At the r2SCAN+U level, MgAlVO4 in Imma shows a rate of change of the band gap with pressure of -5.7 meV/GPa, a calculated dE_g/d ln V of 1.14 eV, a calculated volume deformation potential of the minimum direct band gap of 0.86 eV, a slope of ln(magnetic moment) vs. ln(volume) of 0.26 and a bulk modulus B of 201 GPa.
According to DFT-r2SCAN, ordered Mg0.125Cd0.875O in No. 156 has a rate of change of the band gap with pressure of 6.1 meV/GPa, a calculated dE_g/d ln V of -0.63 eV and a bulk modulus B of 104 GPa.
At the DFT-r2SCAN level, Zr2NiS4 in No. 8 shows a rate of change of the band gap with pressure of -16.3 meV/GPa, a calculated dE_g/d ln V of 1.24 eV, a calculated volume deformation potential of the minimum direct band gap of 1.24 eV and a bulk modulus B of 76.5 GPa.
In the lab, La(CO3)F (bastnäsite, P-62c) shows a bulk modulus of 105 GPa (Birch-Murnaghan compression fit). According to DFT-r2SCAN, lanthanum fluorocarbonate in No. 189 has a rate of change of the band gap with pressure of 65.9 meV/GPa, a calculated dE_g/d ln V of -7.40 eV, a calculated volume deformation potential of the minimum direct band gap of -7.61 eV and a bulk modulus B of 112 GPa.